hP12-B2W (space group P63/mmc) | BEEF-vdW | unit cell volume (Z = 4) 110.9 Å³
AsLi2Se4Tl (space group I-42m) | GGA-PBEsol | cell volume V 388.7 Å³ | number of formula units Z 2
S2SeSn2Zn (space group Cm) | LDA | unit cell volume (Z = 2) 271.7 Å³ | volume per atom 22.64 Å³
S4SnTi (space group P21/c) | LDA | unit cell volume (Z = 2) 221.6 Å³